Calculated properties

According to the study of doping limits (r2SCAN, against HSE06's band edges), NaS2Tb in #166 has a n-type doping limit below the conduction-band bottom of -0.40 eV and a p-type doping limit above the valence-band top of 0.65 eV.
At the the study of doping limits (r2SCAN+rVV10, against HSE06's band edges) level, MgZnTeSe in R3m shows a n-type doping limit below the conduction-band bottom of 0.274 eV and a p-type doping limit above the valence-band top of -0.37 eV.
At the the study of doping limits (r2SCAN+rVV10, against HSE06's band edges) level, LiScTeSe in P3m1 shows a n-type doping limit below the conduction-band bottom of 0.234 eV and a p-type doping limit above the valence-band top of -0.08 eV.